| formula | space group | method | volume of the unit cell (6 atoms) [Å³] |
|---|---|---|---|
| trigonal TiSnS3Se | #156 | PBE+D3(BJ) | 128.3 |